## orthorhombic Bi2Se3 in #62
G0W0 with spin-orbit coupling results
computed energy gap: 1.09 eV
measured: Bi2Se3 (tetradymite, R-3m): band gap = 0.27 eV (298 K)

## Cu2GeTeSe2 in #36
HSE06+D3 results
computed energy gap: 0.89 eV

## Cd4SSe2Te in #12
PBEsol results
computed energy gap: 0.00 eV

## AgCrO4 in Cmcm
r2SCAN results
computed energy gap: 0.00 eV

## TlCu3Se2 in #12, biaxially strained by -1.5% in the (001) plane
r2SCAN results
computed energy gap: 0.19 eV

## Sc3In3ZrSe8 in R-3m
HSE06 results
computed energy gap: 0.29 eV

## alpha-NaAlO2
HSE06 results
computed energy gap: 6.91 eV

## (11-20)-oriented Sc2CuGa3 surface in #156, 4.2 Å thick film
PBEsol results
computed energy gap: 0.00 eV